With r²SCAN, we obtain for TiZrCa2As4 (space group P2/m, monoclinic) a quadrupole coupling size (Ti) of 7.40 MHz and a highest NQR line (Ti) of 1.59 MHz.
Calculations on free carriers (electrons) in HgAg2GeSe2S2 (space group Fmm2, orthorhombic) with HSE06 + SOC yield a highest power factor over relaxation time (300 K) of 1.3 ×10¹⁰ W/(m K² s), a highest power factor over relaxation time (600 K) of 3.6 ×10¹⁰ W/(m K² s) and a highest power factor over relaxation time (900 K) of 7.0 ×10¹⁰ W/(m K² s).
Calculations on Cu2CdSiSe4 (space group I-42m) with r2SCAN + SOC yield a valence split off energy of 0.11 eV, a valence spin splitting of 0.00 meV, a conduction spin splitting of 0.00 meV and a conduction spin splitting coefficient α of 0.10 eV Å.
Calculations on hexagonal GaP with r²SCAN yield a powder d of 23.9 pm/V, a largest d with pump and harmonic polarised alike of 56.1 pm/V and a Miller ratio of 0.044 pm/V.
With HSE, we obtain for H on N's site in amorphous Si2N2O (mean over sites) (remark: this method missed its lab check in oxides; a learned potential made the glass) a vertical level above valence band (charge +2 to +1) of 3.07 eV, a vertical level below conduction band (charge +2 to +1) of 1.62 eV, a vertical level above valence band (charge +1 to 0) of 2.92 eV, a vertical level below conduction band (charge +1 to 0) of 1.78 eV, a vertical level above valence band (charge -1 to 0) of 2.57 eV and a vertical level below conduction band (charge -1 to 0) of 2.12 eV.
Calculations on Al3Pd12Nb (space group P4/mmm, tetragonal) with r²SCAN yield a field gradient Vzz (Nb) of 0.52 ×10²¹ V/m², a field gradient's asymmetry (Nb) of 0.00, a quadrupole coupling size (Nb) of 4.00 MHz and a highest NQR line (Nb) of 0.667 MHz.
With PET-OMat-S (machine-learned potential), we obtain for Ga2Ir3Sr (space group P6/mmm, hexagonal) (remark: without LO-TO splitting) a highest zone-center phonon frequency of 261 cm-1.
With r²SCAN, we obtain for Al5Rh4V (space group P4/mmm, tetragonal) a resistivity times mean free path along worst axis of 64.2 ×10⁻¹⁶ Ω m².